Computed values

crystal & symmetry & theory & lowest photon energy with direct absorption coefficient α_dir ≥ 1 μm⁻¹ [eV] & calculated absorption onset energy minus bandgap [eV] & lowest photon energy with direct absorption coefficient α_dir ≥ 10 μm⁻¹ [eV] & direct absorption coefficient at 589 nm [per μm] & η_max of an ideal 0.5 μm thick solar cell (direct transitions only) [%] \\
\hline
Bi3GdO4Cl4 & Pmm2, orthorhombic & r2SCAN+rVV10 shifted to the HSE06 gap & 4.17 & 0.38 & 5.07 & 0.00 & 0.0 \\
strontium zinc silicate & P-421m, tetragonal & r2SCAN shifted to the HSE06 gap & 6.41 & 0.60 & 7.40 & 0.00 & 0.0 \\